Within HSE06 hybrid DFT, a Si–Y defect pair (Si_{Ge}–Y_{Ge}) in quartz-type GeO₂ (remark: Si_Ge–Y_Ge can rearrange into a lower defect) is found to have a net spin moment (charge 0) of 1 μB and a net spin moment (charge -1) of 0 μB.

Within HSE06 hybrid DFT, C on O's site next to Hf on Si's site in alpha-quartz SiO2 (P3221) (remark: C_O–Hf_Si(-2) has rearranged away from the named sites) is found to have a net spin moment (charge -2) of 0 μB.

A Mg–H defect pair (Mg_{Sc}–Hᵢ) in cubic Sc₂O₃ (Ia-3) was studied in HSE06 hybrid DFT, where its net spin moment (charge +1) equals 1 μB, its net spin moment (charge 0) equals 0 μB and its net spin moment (charge -2) equals 0 μB.

Within HSE06 hybrid DFT, a Sn–F defect pair (Sn_{In}–Fᵢ) in cubic In₂O₃ (remark: Sn_In–F_i(+1) is lower with its parts further apart) is found to have a net spin moment (charge +1) of 1 μB.